DFT results

BiCl2CuSe (space group Pnma), compare: mixture
functional: RPBE against the same mixture
RPBE formation energy with respect to the mixture of competing phases: 66 meV atom⁻¹